{"compound": "CoSn4", "space_group": "No. 68", "system": "constrained to the AuSn4 lattice", "method": "PBEsol+DMFT", "largest lasting moment of a d shell in the paramagnet [μB]": 0.213, "largest instantaneous moment of a d shell [μB]": 1.416, "mass enhancement of the quasiparticles": 1.241}